At the DFT (r2SCAN) level, LiCu$_2$P$_2$ (I4/mmm, no. 139) shows a DOS at the Fermi level of 0.18 per eV per atom.
At the r2SCAN+rVV10 level, IrIn4S2 (C2/m) shows a DOS at the Fermi level of 0.15 per eV per atom.